With HSE06 with spin–orbit coupling, we obtain for free carriers (electrons) in ZnGa₂SeS₃ (P1) a peak τ-scaled power factor σS²/τ at 300 K of 2.0 ×10¹⁰ W/(m K² s), a peak τ-scaled power factor σS²/τ at 600 K of 8.3 ×10¹⁰ W/(m K² s) and a peak τ-scaled power factor σS²/τ at 900 K of 19 ×10¹⁰ W/(m K² s).

With r2SCAN with spin–orbit coupling, we obtain for free carriers (electrons) in LiSr₂SiO₄F (P2₁/m) a peak τ-scaled power factor σS²/τ at 300 K of 2.9 ×10¹⁰ W/(m K² s), a peak τ-scaled power factor σS²/τ at 600 K of 7.9 ×10¹⁰ W/(m K² s) and a peak τ-scaled power factor σS²/τ at 900 K of 14 ×10¹⁰ W/(m K² s).

Calculations on mobile holes (h⁺) in Ba₂InSbS₅ (Cmc2₁) with HSE06 with spin–orbit coupling yield a peak τ-scaled power factor σS²/τ at 300 K of 10 ×10¹⁰ W/(m K² s), a peak τ-scaled power factor σS²/τ at 600 K of 21 ×10¹⁰ W/(m K² s) and a peak τ-scaled power factor σS²/τ at 900 K of 28 ×10¹⁰ W/(m K² s).

With HSE06 with spin–orbit coupling, we obtain for free carriers (electrons) in scheelite-type KReO₄ a peak τ-scaled power factor σS²/τ at 300 K of 5.9 ×10¹⁰ W/(m K² s), a peak τ-scaled power factor σS²/τ at 600 K of 11 ×10¹⁰ W/(m K² s) and a peak τ-scaled power factor σS²/τ at 900 K of 13 ×10¹⁰ W/(m K² s).

With HSE06 with spin–orbit coupling, we obtain for free carriers (electrons) in SrBi₂F₈ (C2/m) a peak τ-scaled power factor σS²/τ at 300 K of 13 ×10¹⁰ W/(m K² s), a peak τ-scaled power factor σS²/τ at 600 K of 18 ×10¹⁰ W/(m K² s) and a peak τ-scaled power factor σS²/τ at 900 K of 21 ×10¹⁰ W/(m K² s).

Calculations on mobile holes (h⁺) in Zr₂TiO₆ (P4₂/mnm) with HSE06 with spin–orbit coupling yield a peak τ-scaled power factor σS²/τ at 300 K of 5.7 ×10¹⁰ W/(m K² s), a peak τ-scaled power factor σS²/τ at 600 K of 15 ×10¹⁰ W/(m K² s) and a peak τ-scaled power factor σS²/τ at 900 K of 26 ×10¹⁰ W/(m K² s).

With HSE06 with spin–orbit coupling, we obtain for mobile holes (h⁺) in Sr₅Te₄S (I4/mmm) a peak τ-scaled power factor σS²/τ at 300 K of 2.9 ×10¹⁰ W/(m K² s), a peak τ-scaled power factor σS²/τ at 600 K of 8.6 ×10¹⁰ W/(m K² s) and a peak τ-scaled power factor σS²/τ at 900 K of 16 ×10¹⁰ W/(m K² s).

With HSE06 with spin–orbit coupling, we obtain for free carriers (electrons) in CaGe₃S₄ (Cmcm) a peak τ-scaled power factor σS²/τ at 300 K of 20 ×10¹⁰ W/(m K² s), a peak τ-scaled power factor σS²/τ at 600 K of 57 ×10¹⁰ W/(m K² s) and a peak τ-scaled power factor σS²/τ at 900 K of 94 ×10¹⁰ W/(m K² s).

Calculations on free carriers (electrons) in high-temperature hexagonal BaAl₂O₄ with HSE06 with spin–orbit coupling yield a peak τ-scaled power factor σS²/τ at 300 K of 2.7 ×10¹⁰ W/(m K² s), a peak τ-scaled power factor σS²/τ at 600 K of 7.7 ×10¹⁰ W/(m K² s) and a peak τ-scaled power factor σS²/τ at 900 K of 14 ×10¹⁰ W/(m K² s).

Calculations on holes in K2TiSi6O15 (P-1) with HSE06 with spin–orbit coupling yield a peak τ-scaled power factor σS²/τ at 300 K of 8.9 ×10¹⁰ W/(m K² s), a peak τ-scaled power factor σS²/τ at 600 K of 10 ×10¹⁰ W/(m K² s) and a peak τ-scaled power factor σS²/τ at 900 K of 10 ×10¹⁰ W/(m K² s).

With r2SCAN with spin–orbit coupling, we obtain for free carriers (electrons) in natroxalate (Na₂C₂O₄) a peak τ-scaled power factor σS²/τ at 300 K of 6.5 ×10¹⁰ W/(m K² s), a peak τ-scaled power factor σS²/τ at 600 K of 12 ×10¹⁰ W/(m K² s) and a peak τ-scaled power factor σS²/τ at 900 K of 13 ×10¹⁰ W/(m K² s).

Calculations on mobile holes (h⁺) in YScGe₂O₇ (C2) with HSE06 with spin–orbit coupling yield a peak τ-scaled power factor σS²/τ at 300 K of 10 ×10¹⁰ W/(m K² s), a peak τ-scaled power factor σS²/τ at 600 K of 18 ×10¹⁰ W/(m K² s) and a peak τ-scaled power factor σS²/τ at 900 K of 21 ×10¹⁰ W/(m K² s).